First-principles data

melt-quenched amorphous BNH (atomic ratio B:N:H = 45:45:10, ρ = 2.559 g/cm³)
functional: r2SCAN+rVV10
remark: a learned potential made the glass; this method failed its lab check; its conductivities tend to be low
Allen-Feldman thermal conductivity at 300 K: 1.66 W/(m K)
thermal diffusivity at 300 K: 0.748 mm²/s

melt-quenched amorphous Si₀.₅₅Al₀.₃₄Mg₀.₁₁Ox
functional: r2SCAN+rVV10
remark: a learned potential made the glass; this method failed its lab check; its conductivities tend to be low
Allen-Feldman thermal conductivity at 300 K: 0.988 W/(m K)
thermal diffusivity at 300 K: 0.504 mm²/s

melt-quenched amorphous SiH (atomic ratio Si:H = 92:8, ρ = 2.207 g/cm³)
functional: r2SCAN+rVV10
remark: a learned potential made the glass; this method failed its lab check; its conductivities tend to be low
Allen-Feldman thermal conductivity at 300 K: 0.718 W/(m K)
thermal diffusivity at 300 K: 0.434 mm²/s

amorphous Al29Ti27Zr25La19 oxide
functional: r2SCAN+rVV10
remark: a learned potential made the glass; this method failed its lab check; its conductivities tend to be low
Allen-Feldman thermal conductivity at 300 K: 0.951 W/(m K)
thermal diffusivity at 300 K: 0.390 mm²/s

melt-quenched amorphous In₀.₄₆Sn₀.₂₄Zn₀.₂Ga₀.₁Ox
functional: r2SCAN+rVV10
remark: a learned potential made the glass; this method failed its lab check; its conductivities tend to be low
Allen-Feldman thermal conductivity at 300 K: 0.771 W/(m K)
thermal diffusivity at 300 K: 0.306 mm²/s

melt-quenched amorphous SiBNH (atomic ratio Si:B:N:H = 30:7:31:32, ρ = 2.419 g/cm³)
functional: r2SCAN+rVV10
remark: a learned potential made the glass; this method failed its lab check; its conductivities tend to be low
Allen-Feldman thermal conductivity at 300 K: 0.901 W/(m K)
thermal diffusivity at 300 K: 0.447 mm²/s

melt-quenched amorphous TaZrOx (Ta:Zr = 82:18)
functional: r2SCAN+rVV10
remark: a learned potential made the glass; this method failed its lab check; its conductivities tend to be low
Allen-Feldman thermal conductivity at 300 K: 0.717 W/(m K)
thermal diffusivity at 300 K: 0.318 mm²/s

melt-quenched amorphous Al₀.₅₁Si₀.₄₉Ox
functional: r2SCAN+rVV10
remark: a learned potential made the glass; this method failed its lab check; its conductivities tend to be low
Allen-Feldman thermal conductivity at 300 K: 1.04 W/(m K)
thermal diffusivity at 300 K: 0.519 mm²/s

melt-quenched amorphous SiBNH (atomic ratio Si:B:N:H = 10:52:21:17, ρ = 1.729 g/cm³)
functional: r2SCAN+rVV10
remark: a learned potential made the glass; this method failed its lab check; its conductivities tend to be low
Allen-Feldman thermal conductivity at 300 K: 0.759 W/(m K)
thermal diffusivity at 300 K: 0.435 mm²/s

melt-quenched amorphous Zn₀.₄₆In₀.₂₆Si₀.₁₅Ga₀.₁₃Ox
functional: r2SCAN+rVV10
remark: a learned potential made the glass; this method failed its lab check; its conductivities tend to be low
Allen-Feldman thermal conductivity at 300 K: 0.708 W/(m K)
thermal diffusivity at 300 K: 0.281 mm²/s

melt-quenched amorphous Sn₀.₅₇In₀.₂₂Zn₀.₁₁Ga₀.₁Ox
functional: r2SCAN+rVV10
remark: a learned potential made the glass; this method failed its lab check; its conductivities tend to be low
Allen-Feldman thermal conductivity at 300 K: 0.821 W/(m K)
thermal diffusivity at 300 K: 0.324 mm²/s

amorphous Ge23In6Se71
functional: r2SCAN+rVV10
remark: a learned potential made the glass; this method failed its lab check; its conductivities tend to be low
Allen-Feldman thermal conductivity at 300 K: 0.140 W/(m K)
thermal diffusivity at 300 K: 0.109 mm²/s

melt-quenched amorphous AlGeOx (Al:Ge = 80:20)
functional: r2SCAN+rVV10
remark: a learned potential made the glass; this method failed its lab check; its conductivities tend to be low
Allen-Feldman thermal conductivity at 300 K: 1.27 W/(m K)
thermal diffusivity at 300 K: 0.515 mm²/s

melt-quenched amorphous La₀.₄₉Si₀.₂₃Zr₀.₁₆Sc₀.₁₂Ox
functional: r2SCAN+rVV10
remark: a learned potential made the glass; this method failed its lab check; its conductivities tend to be low
Allen-Feldman thermal conductivity at 300 K: 0.720 W/(m K)
thermal diffusivity at 300 K: 0.331 mm²/s

melt-quenched amorphous B₀.₅₉P₀.₂₃Al₀.₁₈Ox
functional: r2SCAN+rVV10
remark: a learned potential made the glass; this method failed its lab check; its conductivities tend to be low
Allen-Feldman thermal conductivity at 300 K: 0.672 W/(m K)
thermal diffusivity at 300 K: 0.382 mm²/s